First-principles data

| formula | space group | functional | result |
|---|---|---|---|
| cubic TaTi | Pm-3m | GGA-PBE | volume of the conventional unit cell (2 atoms) 35.08 Å³; volume per atom 17.54 Å³ |
| hexagonal MgTi6Al | P-6m2 | GGA-PBE | volume of the conventional unit cell (Z = 1) 138.6 Å³ |
| tetragonal PrIrSi | P4/nmm | PET-OMat-S (machine-learned potential) | volume of the conventional unit cell (Z = 2) 126.3 Å³ |
| michenerite (BiPdTe) | - | r2SCAN+rVV10 | volume of the conventional unit cell 299.0 Å³; number of formula units Z 4 |
| tetragonal B7NP6 | I-4m2 | HSE06 | volume of the conventional unit cell (28 atoms) 299.8 Å³; volume per atom 10.71 Å³ |
| Pt2O | P-3m1 | LDA | volume of the conventional unit cell (3 atoms) 37.91 Å³ |
| α-molybdenum diboride | P6/mmm | r2SCAN+rVV10 | volume of the conventional unit cell 26.18 Å³; number of atoms in the cell 3 |
| tetragonal ZrIn2Si | I4/mmm | SCAN+rVV10 | volume of the conventional unit cell (8 atoms) 158.4 Å³ |
| monoclinic ordered Sn0.125Si0.875C | Pm | LDA | volume of the conventional unit cell 170.7 Å³; number of atoms in the cell 16; volume per atom 10.67 Å³ |
| Mn3Fe3PdNi | C2/m | MACE-MPA-0 (machine-learned potential) | volume of the conventional unit cell 204.6 Å³; number of atoms in the cell 16 |
| monoclinic CsRbAuF6 | Cm | GGA-PBEsol | volume of the conventional unit cell (18 atoms) 325.8 Å³ |
| orthorhombic ScRhGa | Pnma | r²SCAN | volume of the conventional unit cell (12 atoms) 203.2 Å³ |
| trigonal In4Ga4Se7Te | P3m1 | rev-vdW-DF2 | volume of the conventional unit cell 449.1 Å³; number of formula units Z 1 |
| LaAgOSe | P4/nmm | r2SCAN+D4 | volume of the conventional unit cell (8 atoms) 158.5 Å³ |
| monoclinic CuGaOS | P21/c | r²SCAN | volume of the conventional unit cell 268.0 Å³; number of formula units Z 4 |
| TiMoRe2 | Fm-3m | r²SCAN | volume of the conventional unit cell (16 atoms) 241.0 Å³; volume per atom 15.06 Å³ |
| Gd2ZnTiO6 | P21/c | r²SCAN | volume of the conventional unit cell 232.8 Å³; number of formula units Z 2 |
| zavaritskite (bismuth oxyfluoride) | P4/nmm | HSE06 | volume of the conventional unit cell (6 atoms) 87.18 Å³ |
| monoclinic CsKMnI4 | P21/m | r2SCAN+U+rVV10 | volume of the conventional unit cell (14 atoms) 618.8 Å³; volume per atom 44.20 Å³ |
| Mg6AlGe | P4/mmm | PET-OMat-S (machine-learned potential) | volume of the conventional unit cell 164.6 Å³; number of formula units Z 1; volume per atom 20.58 Å³ |
| BaMg2Si2 | I4/mmm | optB86b-vdW | volume of the conventional unit cell (10 atoms) 235.8 Å³ |
| orthorhombic YSiH | Pnma | r²SCAN | volume of the conventional unit cell (12 atoms) 179.4 Å³; volume per atom 14.95 Å³ |
| Au | Im-3m | RPBE | volume of the conventional unit cell 37.07 Å³; number of atoms in the cell 2 |
| rhombohedral KInO2 | R-3m | PET-OMat-S (machine-learned potential) | volume of the conventional unit cell (hexagonal axes) 181.1 Å³; number of atoms in the cell 12; volume per atom 15.09 Å³ |